Q: What does r2SCAN give for hcp Ag [P63/mmc]?
A: The volume of the unit cell is 34.68 Å³ and the number of atoms in the cell is 2.

Task: estimate the rev-vdW-DF2 result for KHSe [P2_1/m] (remark: doubtful: it relaxed to a cell whose proportions differ from the given one's by over 8%).
Answer: volume of the unit cell 149.8 Å³, number of formula units Z 2 and volume per atom 24.96 Å³

Q: What does HSE06 give for Sc2Hf5O13 [P1]?
A: The volume of the unit cell is 225.4 Å³ and the number of formula units Z is 1.

Q: What does r²SCAN0+SOC give for BaSr2PbSb2O [I4mm]?
A: The volume of the unit cell is 432.6 Å³ and the number of formula units Z is 2.

Q: What does r²SCAN+rVV10 give for La6Ge2Sb3Te [C2/m]?
A: The volume of the unit cell (24 atoms) is 797.0 Å³.

Q: What does r2SCAN give for NiHf6Te8 [R-3]?
A: The volume of the unit cell (hexagonal axes) is 1463 Å³ and the number of formula units Z is 3.

Q: What does PBEsol give for RbKCaPbO4 [P2/m]?
A: The volume of the unit cell is 129.8 Å³, the number of atoms in the cell is 8 and the volume per atom is 16.23 Å³.

Q: What does r2SCAN give for BaLuTe2F [P4/mmm]?
A: The volume of the unit cell is 153.4 Å³ and the number of formula units Z is 1.

Task: estimate the r²SCAN+rVV10 result for Co3NiSi8 [Pm-3m].
Answer: volume of the unit cell (12 atoms) 150.2 Å³

Q: What does r2SCAN give for NiRh6Ga [C2/m]?
A: The volume of the unit cell (Z = 2) is 214.6 Å³ and the volume per atom is 13.41 Å³.

Task: estimate the LDA result for MnFeCo3Pt3 [Pmmm].
Answer: volume of the unit cell (8 atoms) 96.44 Å³

Task: estimate the vdW-DF2 result for Mg2Ga [P6_3/mmc].
Answer: volume of the unit cell (Z = 2) 132.0 Å³

Task: estimate the r2SCAN result for Ir5Al4Ge [P4/mmm].
Answer: volume of the unit cell 136.7 Å³, number of atoms in the cell 10 and volume per atom 13.67 Å³

Task: estimate the r2SCAN result for Ba3Mg4Ga4 [Immm].
Answer: volume of the unit cell (22 atoms) 621.3 Å³

Task: estimate the PBEsol result for Zr2TeSe [Imma] (remark: doubtful: it relaxed to a cell whose proportions differ from the given one's by over 8%).
Answer: volume of the unit cell 360.2 Å³, number of formula units Z 4 and volume per atom 22.51 Å³

Task: estimate the PBEsol result for MgPtPdAl [F-43m].
Answer: volume of the unit cell (Z = 4) 234.6 Å³

Q: What does r2SCAN give for Sc2HfN3 [I4/mmm]?
A: The volume of the unit cell is 136.8 Å³ and the number of formula units Z is 2.

Q: What does r²SCAN+rVV10 give for Lu4Po3S4 [C2/m]?
A: The volume of the unit cell (22 atoms) is 584.1 Å³.

Task: estimate the PET-MAD-S 1.6 (machine-learned potential) result for Ti3TaZn2 [P-3m1].
Answer: volume of the unit cell 95.61 Å³, number of atoms in the cell 6 and volume per atom 15.93 Å³

Task: estimate the LDA result for Li2TaNbO6 [R-3].
Answer: volume of the unit cell (hexagonal axes) 308.6 Å³, number of formula units Z 3 and volume per atom 10.29 Å³

Task: estimate the r2SCAN result for Al7PAs4Sb2 [R3m].
Answer: volume of the unit cell (hexagonal axes, Z = 3) 1021 Å³

Task: estimate the r²SCAN+rVV10 result for RbHoP2O7 [P2_1/c].
Answer: volume of the unit cell 687.3 Å³, number of atoms in the cell 44 and volume per atom 15.62 Å³

Task: estimate the r²SCAN+rVV10 result for BaCN2 [Pa-3].
Answer: volume of the unit cell 296.6 Å³, number of atoms in the cell 16 and volume per atom 18.54 Å³

Q: What does r²SCAN+rVV10 give for LiSi6S [R-3m]?
A: The volume of the unit cell (hexagonal axes) is 928.8 Å³ and the number of atoms in the cell is 48.